First-principles data

We ran r²SCAN+rVV10 on Nb2S9 in P-1 and found that its bulk modulus is 21 GPa. We ran r²SCAN+rVV10 on CuMgF6 in P-1 and found that its largest atomic moment is 0.60 μB, its magnetisation is 0.00 T and its lead of parallel spins over the best other order is -5 meV per magnetic atom. We ran PBE0 on FeB2 in Pnma (at 20 GPa) and found that its calculated smallest direct gap is 2.101 eV. We ran DFT (r2SCAN) on FeTa4Se8 in P63/mmc and found that its states at Fermi level with spin-orbit coupling is 0.35 per eV per atom. When ZrRh5Zn2 in I4/mmm is calculated with DFT (r2SCAN), the width of hyperbolic range is 0.00 eV and the mean interband ε2 from 800 to 2500 nm is 51. When As on S's site in CuGa2AsS2 in I-4m2 is calculated with r²SCAN with HSE06 band edges, the unpaired electrons (charge 0) is 1 and the unpaired electrons (charge -1) is 0.00. We ran DFT (r2SCAN) on Hf5Zr2N2 in C2/m and found that its formation energy is -0.8 eV/atom. When Ag3IrF6 in P2_1/c is calculated with DFT (r2SCAN), the hole mass (at 5° from the normal to the ab plane) is 8.6 m_e, the hole mass (at 5° from a) is 16 m_e and the hole mass (along b) is 17 m_e. When Cs2UO2(NO3)4 in P2_1/c is calculated with hybrid DFT (HSE06), the calculated least direct gap is 4.04 eV and the calculated band gap with spin-orbit coupling is 3.84 eV. When MgCd3Te4 in Amm2 is calculated with HSE06+SOC, the undoped Seebeck coefficient (900 K) is -592 μV/K. We ran r²SCAN+rVV10 on KBiZnSe3 in P2_1/m and found that its mean Bader charge (K) is 0.82 e, its mean Bader charge (Bi) is 1.18 e, its mean Bader charge (Zn) is 0.77 e and its mean Bader charge (Se) is -0.92 e. We ran DFT (r2SCAN) on KSc3Se4 in R-3m and found that its shear modulus is 34 GPa and its Young's modulus is 85 GPa. When NbNiC in Pmma (double counting: fixed, bands: pbesol, kelvin: 600) is calculated with PBEsol+DMFT at 600 K with a fixed double counting, the magnetic ions' share of the states at the poorer edge of the gap by DMFT, taken as 0 if there is no gap or a wide band sets it is 0.00 %. When the (111) surface of LuAlB4 in Cmmm is calculated with r²SCAN+rVV10, the surface energy is 2.5 J/m2. We ran HSE06+D3(BJ) on InGaAt6 in C2 and found that its volume is 38 Å³/atom. When Sr2Zn2O2SeTe in P3m1 is calculated with DFT (r2SCAN), the mean electron effective mass is 0.22 m_e. When Y2MgIr3Ga4 in P-4m2 is calculated with DFT (r2SCAN), the colour CIELAB (L*) is 78, the colour CIELAB (a*) is 2, the colour CIELAB (b*) is 0.00 and the colour CIELAB (C*) is 2. When CoRe2O8 in P-3m1 is calculated with r²SCAN+U+rVV10, the field gradient Vzz (Co) is 10.3 ×10²¹ V/m², the field gradient's asymmetry (Co) is 0.00, the quadrupole coupling size (Co) is 105 MHz, the highest NQR line (Co) is 22.4 MHz, the field gradient Vzz (Re) is 3.27 ×10²¹ V/m² and the field gradient's asymmetry (Re) is 0.00. When CsRbCd2As2 in P-3m1 is calculated with PET-OMat-S+D3(BJ) (machine-learned potential), the lowest optical phonon at the zone centre (negative if imaginary) is 38.54 cm⁻¹. When K4YNp3S8 in R-3m is calculated with r²SCAN+rVV10, the mean electron effective mass is 0.46 m_e. When Ru3Pt3Ga in P-1 is calculated with DFT (r2SCAN), the net magnetic moment is 0.0 μB/atom. When a Se vacancy defect (Vac_Se) in zinc-blende MgSe in F-43m (at the chemical potential limit most favorable to the defect) is calculated with r²SCAN+rVV10 with HSE06 band edges, the formation energy with Fermi level in mid gap is 1.44 eV. When C6H8N2O4S in P21/m is calculated with rev-vdW-DF2, the calculated band gap is 3.5 eV. When NaAuGe in Imm2 is calculated with DFT (r2SCAN), the unscreened plasma energy of free electrons is 4.65 eV, the least unscreened plasma energy over polarisations is 3.20 eV, the lowest plasmon is 12.03 eV, the sunlight absorbed by an opaque piece is 48 %, the daylight through a 10 nm film is 28 % and the width of hyperbolic range is 0.00 eV.